Simulation summary

Calculations on CdAs2O6 (P-31m) with RPBE yield a unit cell volume of 109.6 Å³ and a number of formula units Z of 1.